Computed values

Calculations on HfZrO4 [P4/mmm] with SevenNet-l3i5 (machine-learned potential) yield a unit cell volume of 66.88 Å³ and a number of atoms in the cell of 6.

With r2SCAN meta-GGA, we obtain for Tl2PdF4 [C2/m] a unit cell volume (Z = 2) of 267.4 Å³.

With r2SCAN meta-GGA, we obtain for Ge2Si11C [Imm2, No. 44] a unit cell volume of 527.1 Å³ and a number of atoms in the cell of 28.

Calculations on fluorite-type AuGa2 with r²SCAN+D3(BJ) yield a cell volume V of 223.1 Å³ and a number of formula units Z of 4.